According to PBEsol, HfTiVN3 (hafnium titanium vanadium nitride) (I4mm) has a unit cell volume of 118.8 Å³, a number of atoms in the cell of 12 and a volume per atom of 9.897 Å³. At the r2SCAN level, Th2CoGe2 (thorium cobalt germanide) (C2/m) shows a unit cell volume (Z = 4) of 449.4 Å³. At the PBEsol level, Fe5CoGa2 intermetallic (Pbam) shows a unit cell volume (16 atoms) of 185.4 Å³. At the r2SCAN level, La4CuAl3O12 (R-3) shows a unit cell volume (hexagonal axes) of 666.0 Å³ and a number of formula units Z of 3. At the LDA level, CdPbF6 (R-3) shows a unit cell volume (hexagonal axes) of 344.0 Å³, a number of formula units Z of 3 and a volume per atom of 14.33 Å³. According to HISS, RuAu4Cu3 intermetallic (Pmmm) has a unit cell volume (Z = 1) of 119.9 Å³. At the MACE-MPA-0 (machine-learned potential) level, NaLaO2 (R-3m) shows a unit cell volume (hexagonal axes) of 198.8 Å³, a number of atoms in the cell of 12 and a volume per atom of 16.56 Å³. According to r2SCAN+rVV10, Rh2NiAl3 intermetallic (P4/mmm) has a unit cell volume of 75.97 Å³, a number of formula units Z of 1 and a volume per atom of 12.66 Å³. At the PBE level, GaInBP3 (P3m1) shows a unit cell volume of 117.7 Å³ and a number of formula units Z of 1. According to r2SCAN, B2AsP (I-42d) has a unit cell volume (Z = 4) of 202.1 Å³. At the HISS level, BaPdGa intermetallic (P-6m2) shows a unit cell volume of 82.91 Å³ and a number of formula units Z of 1. According to mBEEF, WAs (tungsten arsenide) (Pnma) has a unit cell volume of 125.5 Å³ and a number of formula units Z of 4. At the PET-OMat-S (machine-learned potential) level, Ge4S3Se5 (C2) shows a unit cell volume of 681.1 Å³ and a number of formula units Z of 2. At the r2SCAN level, Na5HfAs3 (P21/c) shows a unit cell volume (36 atoms) of 873.7 Å³. According to CHGNet 0.3.0 (machine-learned potential), antifluorite Rb2S has a unit cell volume (Z = 4) of 477.8 Å³. According to EAM (force field), ordered W0.75Mo0.25 (Cmmm) has a unit cell volume of 126.7 Å³ and a number of atoms in the cell of 8.